Calculated properties

[r²SCAN+rVV10 with HSE06 band edges] CuAl2(110)/ilmenite-type CaSnO3(0001) (remark: this method failed a lab check: a barrier's change between two metals on one substrate): electron barrier = 0.19 eV, hole barrier = 4.62 eV